First-principles data

Formula; Space group; Method; Electric field gradient V_zz at Na [×10²¹ V/m²]; Asymmetry parameter of the electric field gradient at Na; Na quadrupolar coupling magnitude [MHz]; Maximum sodium nuclear quadrupole resonance (NQR) frequency [MHz]; Electric field gradient V_zz at Bi [×10²¹ V/m²]; Asymmetry parameter of the electric field gradient at Bi
BiCu2F8Na; I422, no. 97; r2SCAN+U; 0.29; 0.00; 0.718; 0.359; 3.33; 0.00